glassy SiO₂-BaO-GeO₂-B₂O₃ (molar ratio 52.8:32.1:11.4:3.6)
functional: r²SCAN+rVV10
remark: a learned potential made the glass
mean bond length ⟨d⟩: 2.171 Å
ΔEf: -2.921 eV/atom